DFT results

Calculations on intermetallic CaIrBi₂ in P4/nmm with r²SCAN+rVV10 yield a plasma frequency of 5.33 eV, a rms Fermi velocity of 7.71 ×10⁵ m/s, a resistivity times mean free path of 15.7 ×10⁻¹⁶ Ω m², a lowest plasma frequency of 2.24 eV, a highest plasma frequency of 6.33 eV and a resistivity times mean free path along best axis of 11.6 ×10⁻¹⁶ Ω m².